- CsBeBrCl2 (Cc): r2SCAN+D3(BJ) unit-cell volume 587.9 Å³, number of atoms in the cell 20
- BaPbO2 (C2/c): r²SCAN volume of the conventional unit cell (Z = 4) 320.5 Å³
- Tl2UTcO6 (Fm-3m): r²SCAN volume of the conventional unit cell 566.0 Å³, number of atoms in the cell 40
- wurtzite cadmium sulfide: PET-OMAD-S+D3(BJ) (machine-learned potential) unit-cell volume (Z = 2) 96.16 Å³
- Zr2RuGe2 (P4/mbm): PET-MAD-S 1.6 (machine-learned potential) unit-cell volume (Z = 2) 174.7 Å³
- GaIrO4 (Cmmm): r²SCAN cell volume V (Z = 2) 124.6 Å³, volume per atom 10.38 Å³
- ordered Hf0.5Zr1.5Mo3Cr (R3m): PBEsol volume of the unit cell (hexagonal axes, 36 atoms) 609.9 Å³, volume per atom 16.94 Å³
- AgCuCdSiS4 (Pc): r²SCAN volume of the conventional unit cell (16 atoms) 330.4 Å³, volume per atom 20.65 Å³
- Ti2CoAl (R3m): PBEsol unit cell volume (hexagonal axes, Z = 3) 174.9 Å³
- Li2CdSrH6 (P4/mmm): PET-OMat-S (machine-learned potential) unit cell volume (Z = 1) 98.65 Å³
- zinc-blende FeN (F-43m): MACE-MPA-0 (machine-learned potential) volume of the unit cell (Z = 4) 77.49 Å³
- PbGaI5 (P4/n): r2SCAN+rVV10 unit-cell volume 586.5 Å³, number of formula units Z 2, volume per atom 41.89 Å³
- YNiTiS5 (P3): r2SCAN+rVV10 volume of the conventional unit cell 1593 Å³, number of atoms in the cell 80
- Co2Ni3Si10 (Immm): GFN1-xTB (tight binding) unit cell volume 429.8 Å³, number of formula units Z 2
- Cs2MnVF6 (P4/mmm): r2SCAN+U cell volume V (10 atoms) 159.8 Å³
- Ta3Mo3C4 (P4mm): PET-OMat-S (machine-learned potential) unit cell volume (10 atoms) 123.1 Å³